Calculated properties

At the r²SCAN+rVV10 level, sodium borofluoride (NaBF4) (space group I4_1/a, no. 88) shows a cell volume of 249.1 Å³ and a number of formula units Z of 4.

According to r2SCAN, CaO4Sb2 (space group C2/m, no. 12) (remark: doubtful: it relaxed to a cell whose proportions differ from the given one's by over 8%) has a unit cell volume of 234.7 Å³, a number of atoms in the cell of 14 and a volume per atom of 16.77 Å³.

According to r2SCAN, SnSi11 (space group P3m1) has a conventional cell volume (12 atoms) of 253.9 Å³ and a volume per atom of 21.16 Å³.

According to r2SCAN, β-gallium mononitride has a conventional cell volume of 90.99 Å³ and a number of formula units Z of 4.

At the MACE-MPA-0 (machine-learned potential) level, BaMg2O3 (space group Immm, no. 71) shows a cell volume V (12 atoms) of 163.8 Å³.

According to PET-MAD-S 1.6 (machine-learned potential), SSeTeZn3 (space group Cm, no. 8) has a volume of the unit cell (Z = 2) of 280.7 Å³.

According to optB88-vdW, rock-salt HfN (space group Fm-3m) has a volume of the conventional unit cell (8 atoms) of 93.94 Å³.

According to PBEsol, Cd4Se3Te (space group Pmm2, no. 25) has a unit cell volume of 236.3 Å³ and a number of formula units Z of 1.

According to r2SCAN, N2ScTi (space group I4_1/amd, no. 141) has a unit cell volume of 165.1 Å³ and a number of atoms in the cell of 16.

At the PBEsol level, ordered Al2Se2.5S0.5 (space group P1, no. 1) shows a volume of the conventional unit cell (10 atoms) of 238.9 Å³.

According to r2SCAN, rock-salt mercury(II) telluride has a cell volume V of 226.7 Å³ and a number of atoms in the cell of 8.

According to PBEsol, SnPbSi2S6 (space group R3) has a cell volume (hexagonal axes) of 791.8 Å³ and a number of formula units Z of 3.